Computed values

r2SCAN+U run on V₁₂O₂₉ (C2/m) finished: density = 3.58 g/cm³, energy above competing phases = 31 meV/atom, states at Fermi level = 0.08 per eV per atom